{"compound": "AsBe4GaTe4", "space_group": "Pmn21", "method": "r2SCAN+rVV10", "volume [Å³/atom]": 22.4}